Computed values

crystal & space group & theory & result & measured \\
\hline
Ti4V3 & P21/m & DFT-r2SCAN & hull distance 8 meV atom⁻¹; E_coh per atom 4.68 eV atom⁻¹; N(EF) 0.87 per eV per atom; unenhanced Sommerfeld coefficient γ 14.35 mJ/(mol K²); ρ_calc 5.04 g/cm³ & - \\
Hf4C2BiAs & P-6m2 & DFT-r2SCAN & hull distance 50 meV atom⁻¹; E_coh per atom 6.61 eV atom⁻¹; N(EF) 0.39 per eV per atom; unenhanced Sommerfeld coefficient γ 7.44 mJ/(mol K²); ρ_calc 12.49 g/cm³; formation energy E_f calculated with spin–orbit coupling (SOC) -0.878 eV atom⁻¹ & - \\
CaMg8Cu4 & I4/mmm & DFT-r2SCAN & hull distance 44 meV atom⁻¹; E_coh per atom 2.48 eV atom⁻¹; N(EF) 0.41 per eV per atom; unenhanced Sommerfeld coefficient γ 12.7 mJ/(mol K²); ρ_calc 3.33 g/cm³ & - \\
NbFePt3 & C2/c & DFT-r2SCAN & hull distance 55 meV atom⁻¹; E_coh per atom 6.17 eV atom⁻¹; N(EF) 0.57 per eV per atom; unenhanced Sommerfeld coefficient γ 6.65 mJ/(mol K²); ρ_calc 16.08 g/cm³; formation energy E_f calculated with spin–orbit coupling (SOC) -0.526 eV atom⁻¹ & - \\
YZrNi4Ga2 & P-6m2 & DFT-r2SCAN & hull distance 19 meV atom⁻¹; E_coh per atom 4.83 eV atom⁻¹; N(EF) 0.68 per eV per atom; unenhanced Sommerfeld coefficient γ 12.80 mJ/(mol K²); ρ_calc 7.55 g/cm³ & - \\
Ca2CrH6 & Fm-3m & DFT-r2SCAN & hull distance 8 meV atom⁻¹; E_coh per atom 2.88 eV atom⁻¹; N(EF) 0.24 per eV per atom; unenhanced Sommerfeld coefficient γ 5.13 mJ/(mol K²); ρ_calc 2.47 g/cm³ & - \\
CoPd2S4 & Imma & DFT-r2SCAN & hull distance 61 meV atom⁻¹; E_coh per atom 3.94 eV atom⁻¹; N(EF) 0.46 per eV per atom; unenhanced Sommerfeld coefficient γ 7.56 mJ/(mol K²); ρ_calc 5.67 g/cm³ & - \\
paolovite (Pd2Sn) & - & DFT-r2SCAN & hull distance 0.0 meV atom⁻¹; E_coh per atom 4.35 eV atom⁻¹; N(EF) 0.36 per eV per atom; unenhanced Sommerfeld coefficient γ 2.55 mJ/(mol K²); ρ_calc 10.91 g/cm³; formation energy E_f calculated with spin–orbit coupling (SOC) -0.521 eV atom⁻¹ & density = 11.08 g/cm³ (paolovite, calculated from cell, X-ray) \\
VWPt2 & Cmmm & DFT-r2SCAN & hull distance 50 meV atom⁻¹; E_coh per atom 6.42 eV atom⁻¹; N(EF) 0.56 per eV per atom; unenhanced Sommerfeld coefficient γ 5.28 mJ/(mol K²); ρ_calc 17.54 g/cm³; formation energy E_f calculated with spin–orbit coupling (SOC) -0.410 eV atom⁻¹ & - \\
NaGaPo2 & I4/mcm & r²SCAN+rVV10 & hull distance 0.0 meV atom⁻¹; E_coh per atom 2.78 eV atom⁻¹; N(EF) 0.011 per eV per atom; unenhanced Sommerfeld coefficient γ 0.12 mJ/(mol K²); ρ_calc 6.96 g/cm³; formation energy E_f calculated with spin–orbit coupling (SOC) -0.439 eV atom⁻¹ & - \\
Ca3Mg2Zn & Cmcm & DFT-r2SCAN & hull distance 95 meV atom⁻¹; E_coh per atom 1.91 eV atom⁻¹; N(EF) 0.72 per eV per atom; unenhanced Sommerfeld coefficient γ 10.20 mJ/(mol K²); ρ_calc 2.19 g/cm³ & - \\
Ta5W4Ir & P4/mmm & DFT-r2SCAN & hull distance 73 meV atom⁻¹; E_coh per atom 8.09 eV atom⁻¹; N(EF) 0.51 per eV per atom; unenhanced Sommerfeld coefficient γ 12.1 mJ/(mol K²); ρ_calc 18.23 g/cm³; formation energy E_f calculated with spin–orbit coupling (SOC) -0.218 eV atom⁻¹ & - \\